DFT results

compound	space group	theory	remark	B<sub>0</sub> [GPa]	experimental value
SrCuSb	P4/nmm, no. 129	DFT (LDA)	doubtful: differences from other cells or methods may come from unequal k-meshes, smearings or other settings	59	-
orthorhombic rubidium perchlorate	-	DFT-r2SCAN	-	18	bulk modulus 17.1 GPa
Nb<sub>3</sub>VC<sub>2</sub>P<sub>2</sub>	P3m1, no. 156	DFT-r2SCAN	-	232	-
Cs<sub>3</sub>RbAu<sub>2</sub>P<sub>2</sub>	Pm, no. 6	r²SCAN+rVV10	-	22	-
Ir<sub>10</sub>NiPt	I4/mmm, no. 139	SevenNet-0 (machine-learned potential)	-	333	-
NaBi<sub>2</sub>FeO<sub>6</sub>	R3, no. 146	r²SCAN+U	-	109	-
NaLiTe	P4/nmm, no. 129	r²SCAN+rVV10	-	26	-
CrMnAl	I4mm, no. 107	DFT-PBEsol	-	214	-
MgZr3C	Pm-3m	DFT-HSE06	-	130	-
Ir2PdZn4	I4/mmm	DFT-r2SCAN	-	172	-
PtAl<sub>4</sub>Si	P4/mmm, no. 123	HSE12s	-	114	-
Mn<sub>2</sub>FeGe<sub>3</sub>	P3, no. 143	DFT-r2SCAN	-	85	-